Simulation summary

Q: What does r²SCAN give for trigonal PbMn2S6 (P-31m) (remark: not the ground state)?
A: The total magnetic moment is 4.58 μB per formula unit.

Q: What does r2SCAN+rVV10 give for Ba2LaUS6 (P21/c)?
A: The total magnetic moment is 0.00 μB per formula unit.

Task: estimate the r²SCAN result for monoclinic Zn3O (C2).
Answer: total magnetic moment 0.00 μB per formula unit

Q: What does r²SCAN give for trigonal BaMoP2O8 (P-3m1) (remark: another spin order may be lower)?
A: The total magnetic moment is 2.00 μB per formula unit.

Q: What does vdW-DF give for monoclinic FeAsO4 (P21/c) (remark: not the ground state)?
A: The total magnetic moment is 5.00 μB per formula unit.

Q: What does r2SCAN+rVV10 give for tetragonal NaRhP (P4/nmm)?
A: The total magnetic moment is 0.00 μB per formula unit.

Q: What does r²SCAN give for trigonal Li13MgScZr6N14 (P3)?
A: The total magnetic moment is 0.00 μB per formula unit.

Q: What does r²SCAN give for hexagonal CaPd3Si2 (P6/mmm)?
A: The total magnetic moment is 0.00 μB per formula unit.